r2SCAN meta-GGA gives rhombohedral Sc8CTe3S3 [No. 166] a CIE 1976 lightness of 63, a redness (a*) of 6, a b* of 2 and a C* of 6.
r2SCAN meta-GGA gives hexagonal YAgGe [No. 189] a CIE 1976 lightness of 74, a redness (a*) of 0.00, a b* of -2 and a C* of 2.
r2SCAN meta-GGA gives Ag3Ga5 [Pmm2] a CIE 1976 lightness of 94, a redness (a*) of 1, a b* of -1 and a C* of 1.
r2SCAN meta-GGA predicts that tetragonal CaMgGa3 [No. 119] has a CIE 1976 lightness of 81, a redness (a*) of -1, a b* of 0.00 and a C* of 1.
r2SCAN meta-GGA predicts that monoclinic Sc5Ir2 [No. 15] has a CIE 1976 lightness of 74, a redness (a*) of 1, a b* of 7 and a C* of 7.
r2SCAN meta-GGA gives tetragonal Hf5Zn [No. 123] a CIE 1976 lightness of 77, a redness (a*) of -1, a b* of 4 and a C* of 4.
r2SCAN meta-GGA predicts that SrZnIn [Pnma] has a CIE 1976 lightness of 82, a redness (a*) of -2, a b* of 8 and a C* of 8.
r2SCAN meta-GGA gives ZrPd4Pt [Cmmm] a CIE 1976 lightness of 80, a redness (a*) of -2, a b* of -2 and a C* of 2.
r2SCAN meta-GGA gives BaAu5Ge2 [Immm] a CIE 1976 lightness of 78, a redness (a*) of 0.00, a b* of 1 and a C* of 1.
r2SCAN meta-GGA gives cubic ScPtAuIn [No. 216] a CIE 1976 lightness of 76, a redness (a*) of 12, a b* of 17 and a C* of 20.
r2SCAN meta-GGA gives SrAgAu2Al [I-4m2] a CIE 1976 lightness of 89, a redness (a*) of -2, a b* of 3 and a C* of 4.
r2SCAN meta-GGA predicts that tetragonal Hf2ZrPd9 [No. 123] has a CIE 1976 lightness of 82, a redness (a*) of -2, a b* of -4 and a C* of 4.
r2SCAN meta-GGA gives orthorhombic YCoAl2 [No. 63] a CIE 1976 lightness of 77, a redness (a*) of 1, a b* of -2 and a C* of 3.
r2SCAN meta-GGA predicts that hexagonal PaPt2Al [No. 194] has a CIE 1976 lightness of 72, a redness (a*) of 2 and a b* of 6.
r2SCAN meta-GGA gives orthorhombic ZrZnInGa [No. 47] a CIE 1976 lightness of 81, a redness (a*) of -1, a b* of -1 and a C* of 2.
r2SCAN meta-GGA gives orthorhombic AuIn4 [No. 68] a CIE 1976 lightness of 93, a redness (a*) of 0.00, a b* of 0.00 and a C* of 0.00.
r2SCAN meta-GGA predicts that SrIrGa3 [I4mm] has a CIE 1976 lightness of 85, a redness (a*) of -1, a b* of 13 and a C* of 13.
r2SCAN+rVV10 gives trigonal Sr3La2Pt4Zn2 [No. 164] a CIE 1976 lightness of 77, a redness (a*) of -3, a b* of 15 and a C* of 16.
r2SCAN meta-GGA predicts that La2Rh3CuAs4 [P-4m2] has a CIE 1976 lightness of 68, a redness (a*) of 2, a b* of -3 and a C* of 3.
r2SCAN meta-GGA gives YSc4Pd5 [P4/mmm] a CIE 1976 lightness of 72, a redness (a*) of 7, a b* of 22 and a C* of 23.
r2SCAN meta-GGA gives tetragonal ordered HfIn0.5Al0.5 [No. 123] a CIE 1976 lightness of 74, a redness (a*) of 2, a b* of 0.00 and a C* of 2.
r2SCAN meta-GGA predicts that orthorhombic Pd3PtB [No. 74] has a CIE 1976 lightness of 81, a redness (a*) of 0.00, a b* of 7 and a C* of 7.
r2SCAN meta-GGA predicts that B2 nitinol [No. 221] has a CIE 1976 lightness of 68, a redness (a*) of -6, a b* of -15 and a C* of 16.
r2SCAN meta-GGA gives tetragonal Y3MgIr2 [No. 123] a CIE 1976 lightness of 72, a redness (a*) of 2, a b* of 6 and a C* of 6.